According to r2SCAN+rVV10, Ag2BiInS4 (space group Pmn21) has an isochoric heat capacity C<sub>V</sub> at T = 50 K of 82.4 J/(mol K), an isochoric heat capacity C<sub>V</sub> at T = 100 K of 131.2 J/(mol K), an isochoric heat capacity C<sub>V</sub> at T = 200 K of 174.4 J/(mol K), an isochoric heat capacity C<sub>V</sub> at T = 298 K of 187.2 J/(mol K), an isochoric heat capacity C<sub>V</sub> at T = 600 K of 196.0 J/(mol K) and an isochoric heat capacity C<sub>V</sub> at T = 1000 K of 198.4 J/(mol K).
According to r2SCAN, Al2CO (space group I-42d) has an isochoric heat capacity C<sub>V</sub> at T = 50 K of 2.4 J/(mol K), an isochoric heat capacity C<sub>V</sub> at T = 100 K of 16.0 J/(mol K), an isochoric heat capacity C<sub>V</sub> at T = 200 K of 46.4 J/(mol K), an isochoric heat capacity C<sub>V</sub> at T = 298 K of 65.6 J/(mol K), an isochoric heat capacity C<sub>V</sub> at T = 600 K of 88.4 J/(mol K) and an isochoric heat capacity C<sub>V</sub> at T = 1000 K of 95.2 J/(mol K).
According to r2SCAN, tetragonal NbSmNaKO<sub>5</sub> (space group P4/nmm) has an isochoric heat capacity C<sub>V</sub> at T = 50 K of 37.8 J/(mol K), an isochoric heat capacity C<sub>V</sub> at T = 100 K of 90.0 J/(mol K), an isochoric heat capacity C<sub>V</sub> at T = 200 K of 151.2 J/(mol K), an isochoric heat capacity C<sub>V</sub> at T = 298 K of 180.9 J/(mol K), an isochoric heat capacity C<sub>V</sub> at T = 600 K of 210.6 J/(mol K) and an isochoric heat capacity C<sub>V</sub> at T = 1000 K of 219.6 J/(mol K).
At the r2SCAN level, rhombohedral SrScB<sub>2</sub>O<sub>6</sub> (space group R-3) shows an isochoric heat capacity C<sub>V</sub> at T = 50 K of 35 J/(mol K), an isochoric heat capacity C<sub>V</sub> at T = 100 K of 83 J/(mol K), an isochoric heat capacity C<sub>V</sub> at T = 200 K of 141 J/(mol K), an isochoric heat capacity C<sub>V</sub> at T = 298 K of 172 J/(mol K), an isochoric heat capacity C<sub>V</sub> at T = 600 K of 218 J/(mol K) and an isochoric heat capacity C<sub>V</sub> at T = 1000 K of 236 J/(mol K).
At the r2SCAN level, half-Heusler LuPtSb (space group F-43m) shows an isochoric heat capacity C<sub>V</sub> at T = 50 K of 32.4 J/(mol K), an isochoric heat capacity C<sub>V</sub> at T = 100 K of 58.5 J/(mol K), an isochoric heat capacity C<sub>V</sub> at T = 200 K of 70.2 J/(mol K), an isochoric heat capacity C<sub>V</sub> at T = 298 K of 72.6 J/(mol K), an isochoric heat capacity C<sub>V</sub> at T = 600 K of 74.4 J/(mol K) and an isochoric heat capacity C<sub>V</sub> at T = 1000 K of 74.7 J/(mol K).
According to r2SCAN, orthorhombic WY<sub>2</sub>O<sub>6</sub> (space group P2<sub>1</sub>2<sub>1</sub>2<sub>1</sub>) has an isochoric heat capacity C<sub>V</sub> at T = 50 K of 27.0 J/(mol K), an isochoric heat capacity C<sub>V</sub> at T = 100 K of 72.0 J/(mol K), an isochoric heat capacity C<sub>V</sub> at T = 200 K of 136.8 J/(mol K), an isochoric heat capacity C<sub>V</sub> at T = 298 K of 171.0 J/(mol K), an isochoric heat capacity C<sub>V</sub> at T = 600 K of 207.9 J/(mol K) and an isochoric heat capacity C<sub>V</sub> at T = 1000 K of 217.8 J/(mol K).
At the r2SCAN+U level, monoclinic VMgLa<sub>2</sub>O<sub>6</sub> (space group P2<sub>1</sub>/c) shows an isochoric heat capacity C<sub>V</sub> at T = 50 K of 31 J/(mol K), an isochoric heat capacity C<sub>V</sub> at T = 100 K of 82 J/(mol K), an isochoric heat capacity C<sub>V</sub> at T = 200 K of 159 J/(mol K), an isochoric heat capacity C<sub>V</sub> at T = 298 K of 197 J/(mol K), an isochoric heat capacity C<sub>V</sub> at T = 600 K of 234 J/(mol K) and an isochoric heat capacity C<sub>V</sub> at T = 1000 K of 244 J/(mol K).
At the r2SCAN level, Cr2AlC (space group R-3m) shows an isochoric heat capacity C<sub>V</sub> at T = 50 K of 6.8 J/(mol K), an isochoric heat capacity C<sub>V</sub> at T = 100 K of 31.6 J/(mol K), an isochoric heat capacity C<sub>V</sub> at T = 200 K of 63.6 J/(mol K), an isochoric heat capacity C<sub>V</sub> at T = 298 K of 78.4 J/(mol K), an isochoric heat capacity C<sub>V</sub> at T = 600 K of 93.2 J/(mol K) and an isochoric heat capacity C<sub>V</sub> at T = 1000 K of 97.2 J/(mol K). Measurements on Cr2AlC (P63/mmc) find a heat capacity of 84 J/(mol K) (ceramic, 298 K).